According to DFT-r2SCAN, diniobium carbide (Nb₂C) [P3̄m1, #164] (at 6 GPa) has a density of states within about 0.2 eV of the Fermi energy of 0.344 states/eV per atom, a Fermi-surface average of v_F of 3.466 10⁵ m/s, a free-carrier plasma energy averaged over all directions of 3.220 eV, an intraband plasma energy for polarisation parallel to the basal plane of 3.125 eV, a ħω_p,c of 3.403 eV and a direction-averaged ρλ of 24.44 10⁻¹⁶ Ω m². According to GFN1-xTB (tight binding), a substitutional Cl impurity at the S site (Cl_S) (site 1 of 4) in ZrW₃S₈ [P6̄m2, #187] (site fraction 1/24) has a density of states within about 0.4 eV of the Fermi energy of 0.186 states/eV per atom. At the derived from G₀W₀@HSE06 level, CsKH2 [I41/amd] (start: HSE06) shows a G0W0 correction to the HSE06 band gap of 1.80 eV. According to PET-OMat-S (machine-learned potential), a substitutional Bi impurity at the Mo site (Bi_Mo) in a sheet of ordered W₀.₅Mo₀.₅Te₂ (site fraction 1/6) has a substitution energy E_sub of 2.41 eV. According to DFT-PBE, OsMnCa₂O₆ [P2₁/c, #14] has a calculated band gap E_g of 0.00 eV. According to DFT-PBE, In3Ga3AsPSb4 [Cm] has an enthalpy of formation of -0.15 eV atom⁻¹. At the r2SCAN+U level, Mn₂Cd₃O₅ [C2/m, #12] shows a mass per unit volume of 7.14 g cm⁻³. When KBr (Fm-3m) is measured, the shear modulus is 7.9 GPa (rock salt, single crystal, 300 K, Hill average of single-crystal constants, ultrasonic pulse), the Young's modulus is 26.9 GPa (cubic, single crystal), the C11 is 34.5 GPa (293 K), the C12 is 5.8 GPa (adiabatic) and the C44 is 5.1 GPa (cubic, single crystal, 298 K). According to DFT-PBEsol, rock-salt KBr [Fm-3m] has a Hill shear modulus of 8.32 GPa, a Young's modulus E in the Hill approximation of 21.29 GPa, a single-crystal elastic constant C11 of 38.61 GPa, a single-crystal elastic constant C12 of 4.81 GPa and a single-crystal elastic constant C44 of 4.96 GPa.